First-principles data

MgB2C2 (space group P-3m1) | PET-OMat-S+D3(BJ) (machine-learned potential) | cell volume V 36.19 Å³ | number of formula units Z 1 | volume per atom 7.237 Å³
Sc3Li (space group Pm-3m) | DFT-PBE | cell volume V (Z = 1) 93.99 Å³
BaVS3 (space group C2/c) | DFT-r2SCAN | cell volume V (40 atoms) 929.2 Å³ | volume per atom 23.23 Å³
BeV2 (space group I4/mmm) | DFT-PBE | cell volume V (Z = 2) 70.80 Å³
CdSbTe2Cl (space group C2/m) | SOGGA | cell volume V 593.8 Å³ | number of atoms in the cell 20
ZrAuPO5 (space group C2/c) | MACE-MPA-0 (machine-learned potential) | cell volume V 461.1 Å³ | number of atoms in the cell 32 | volume per atom 14.41 Å³
InSc2YN (space group P4/mmm) | r2SCAN+rVV10 | cell volume V (5 atoms) 95.90 Å³ | volume per atom 19.18 Å³
RhSnF6 (space group R-3) | DFT-PBEsol | cell volume V (hexagonal axes, Z = 3) 354.9 Å³
SnScTe (space group P4/nmm) | TM | cell volume V (6 atoms) 146.3 Å³
In2Li3 (space group R-3m) | DFT-PBE | cell volume V (hexagonal axes, 15 atoms) 290.7 Å³
Ga2AlS4 (space group P63/mmc) | r2SCAN+rVV10 | cell volume V (28 atoms) 571.2 Å³ | volume per atom 20.40 Å³
BiRb2CsF6 (space group R3) | DFT (LDA) | cell volume V (hexagonal axes, Z = 3) 658.6 Å³
Zn2MgS3 (space group Pmn21) | DFT (LDA) | cell volume V (12 atoms) 240.5 Å³
Zn2PBr (space group R3m) | PET-OMAD-S+D3(BJ) (machine-learned potential) | cell volume V (hexagonal axes) 263.6 Å³ | number of atoms in the cell 12
IrO2 (space group P42/mnm) | DFT (LDA) | cell volume V 61.58 Å³ | number of formula units Z 2
SnBi2CaO8 (space group P2) | DFT-r2SCAN | cell volume V (12 atoms) 159.0 Å³
Pb2Cd2Sb3P (space group C2) | PET-MAD-S 1.6 (machine-learned potential) | cell volume V 540.6 Å³ | number of atoms in the cell 16
Ca2AlO4 (space group I4/mmm) | DFT-r2SCAN | cell volume V 160.2 Å³ | number of atoms in the cell 14
AlMg7Li7P8 (space group F-43m) | r2SCANh | cell volume V (Z = 4) 1670 Å³
Tc2MoBa3O9 (space group P63/mmc) | DFT-r2SCAN | cell volume V 407.1 Å³ | number of formula units Z 2
AcVO4 (space group P21/c) | DFT-r2SCAN | cell volume V (24 atoms) 353.3 Å³ | volume per atom 14.72 Å³
PbBi2S4 (space group R-3m) | DFT-PBEsol | cell volume V (hexagonal axes) 540.3 Å³ | number of atoms in the cell 21 | volume per atom 25.73 Å³
Ni2BeSi3 (space group P-4m2) | DFT-r2SCAN | cell volume V 73.98 Å³ | number of formula units Z 1 | volume per atom 12.33 Å³
Sn3AlInN4 (space group Pc) | r2SCAN+rVV10 | cell volume V (Z = 4) 565.9 Å³